Calculated properties

| Formula | Symmetry | Functional | Result |
|---|---|---|---|
| InGa3PAs3 | P3m1 | HSE | volume of the conventional unit cell 188.9 Å³; number of atoms in the cell 8 |
| MgCdZn2Te4 | Amm2 | r²SCAN | volume of the conventional unit cell 503.4 Å³; number of formula units Z 2; volume per atom 31.46 Å³ |